tetradymite-type Hf2PTe2 by r²SCAN+rVV10 => conventional cell volume (hexagonal axes, 15 atoms) 370.7 Å³
Sn3SiO8 (Cmmm) by rigid-ion Morse (force field) => conventional cell volume 263.7 Å³, number of formula units Z 2, volume per atom 10.99 Å³
Mg2Sc2Au3Zn (P-4m2, #115) by r²SCAN+SOC => conventional cell volume 144.3 Å³, number of formula units Z 1
CoTeO3 (cobalt(II) tellurite) (Pnma, #62) by r²SCAN+U => conventional cell volume (Z = 4) 243.2 Å³, volume per atom 12.16 Å³
RuCu2Al (Pmmm, #47) by r²SCAN => conventional cell volume (4 atoms) 50.11 Å³
SmRh2 (Fd-3m, #227) by LDA => conventional cell volume 410.9 Å³, number of atoms in the cell 24
Nb4GaGeC2 (P-6m2, #187) by PBEsol => conventional cell volume (8 atoms) 113.0 Å³
Mg2HgZnSe4 (R3m, #160) by PET-OMat-S (machine-learned potential) => conventional cell volume (hexagonal axes) 648.9 Å³, number of formula units Z 3
CaC2-type potassium hyperoxide by MACE-MPA-0 (a learned potential that was trained on PBE), at its own relaxed structure and not DFT's => conventional cell volume (Z = 2) 108.5 Å³
GeSb2S2Te2 (Cm, #8) by r²SCAN => conventional cell volume (Z = 4) 860.6 Å³
CoAg (P-6m2, #187) by PBE+D2 => conventional cell volume (Z = 1) 28.13 Å³
MgAg3 (P63/mmc) by r²SCAN => conventional cell volume (Z = 2) 139.6 Å³, volume per atom 17.45 Å³
MgZn4S2Se3 (R3m, #160) by MACE-MPA-0 (machine-learned potential) => conventional cell volume (hexagonal axes) 688.7 Å³, number of atoms in the cell 30
K4Fe2O5 (P21/c, #14) by PBE+U => conventional cell volume (Z = 2) 385.9 Å³, volume per atom 17.54 Å³
hcp nickel (P63/mmc, #194) by LDA => conventional cell volume 20.10 Å³, number of atoms in the cell 2
RbYCr2O6 (P4/mmm) by MACE-MPA-0 (machine-learned potential) => conventional cell volume 117.0 Å³, number of formula units Z 1
Mg3Cd4Zn8SnSe16 (Pm, #6) by HSEsol => conventional cell volume (32 atoms) 795.8 Å³
C13H14N6O3 (P-1) by r²SCAN+rVV10 => conventional cell volume (Z = 2) 717.1 Å³
Mg2Zn3S5 (R3m, #160) by PET-MAD-S 1.6 (machine-learned potential) => conventional cell volume (hexagonal axes) 623.7 Å³, number of formula units Z 3
Fe2PdNi (P3m1, #156) by EAM (force field) => conventional cell volume 50.04 Å³, number of atoms in the cell 4
Cr2ReMoO12 (Pm, #6) by rev-vdW-DF2 => conventional cell volume 191.0 Å³, number of formula units Z 1
La3CSb (P63/mmc, #194) by r²SCAN+rVV10 => conventional cell volume (10 atoms) 270.0 Å³
Sn7SiC4 (P3m1) by SCAN => conventional cell volume 258.7 Å³, number of atoms in the cell 12
SrRuO3 (monostrontium ruthenate) (C2/m, #12) by r²SCAN => conventional cell volume 256.2 Å³, number of atoms in the cell 20
Hf3S2Se2Te2 (P3m1, #156) by vdW-DF => conventional cell volume 258.7 Å³, number of formula units Z 1, volume per atom 28.74 Å³
HfZrTi2N4 (R3m) by PET-OMat-S (machine-learned potential) => conventional cell volume (hexagonal axes) 258.7 Å³, number of formula units Z 3
Ru2Rh2Co3 (Cm, #8) by PET-OMat-S (machine-learned potential) => conventional cell volume 180.0 Å³, number of formula units Z 2
Ca2ScO3 (Immm, #71) by PBEsol => conventional cell volume 148.5 Å³, number of formula units Z 2, volume per atom 12.38 Å³
Sm2MnPd2Sb4 (I4/mmm) by PBE => conventional cell volume (36 atoms) 838.4 Å³, volume per atom 23.29 Å³
ScNbO4 (scandium orthoniobate) (C2/c, #15) by r²SCAN => conventional cell volume 263.2 Å³, number of formula units Z 4, volume per atom 10.97 Å³
TaMoVCrC2 (P4mm, #99) by PET-OMat-S (machine-learned potential) => conventional cell volume 69.49 Å³, number of atoms in the cell 6
CoNi4AsTe2 (R-3m, #166) by r²SCAN => conventional cell volume (hexagonal axes) 364.3 Å³, number of atoms in the cell 24